Crystal; Space group; Functional; Result; measured
L10 FePd; P4/mmm; DFT (PBEsol); "λep (minority spin) 0.46; electron–phonon transport coupling constant λtr for minority-spin carriers 0.50"; -
orthorhombic Ti₃SiC; Cmcm, orthorhombic; r2SCAN meta-GGA; "λe-ph 0.39; relative contribution of the three lowest phonon branches to λ 20 %; superconducting transition temperature 0.47 K; superconducting Tc from anisotropic theory 0.56 K; McMillan Tc 0.54 K; Allen–Dynes Tc 0.55 K"; -
CsCl-type TiOs; -; PBEsol + spin-orbit coupling; "λe-ph 0.10; relative contribution of the three lowest phonon branches to λ 35 %; superconducting transition temperature 0.00 K; superconducting Tc from anisotropic theory 0.00 K; phonon-enhanced Sommerfeld coefficient 0.98 mJ/(K² mol of formula units); density of states at the Fermi level for both spins 0.19 per eV per atom"; superconducting temperature 0.46 K (B2)
cubic PdP₃; Im-3, cubic; r2SCAN meta-GGA; "λe-ph 0.65; relative contribution of the three lowest phonon branches to λ 7 %; superconducting transition temperature 6.3 K; superconducting Tc from anisotropic theory 7.7 K; McMillan Tc 7.1 K; Allen–Dynes Tc 7.3 K"; -
orthorhombic Zr₂Zn₃Ga₃; Pmmm, orthorhombic; r2SCAN meta-GGA; "λe-ph 0.23; relative contribution of the three lowest phonon branches to λ 15 %; superconducting transition temperature 0.00 K; superconducting Tc from anisotropic theory 0.00 K; phonon-enhanced Sommerfeld coefficient 5.7 mJ/(K² mol of formula units); density of states at the Fermi level for both spins 0.25 per eV per atom"; -